1. barium cerium oxide Ba4Ce3O10 (space group I4/mmm, #139): DFT (r2SCAN) Bader volume averaged over Ba sites 25.8 Å3, Bader volume averaged over Ce sites 15.0 Å3, Bader volume averaged over O sites 16.0 Å3
2. Ac2Cu (space group C2/m): r²SCAN+rVV10 formation energy -0.1 eV atom⁻¹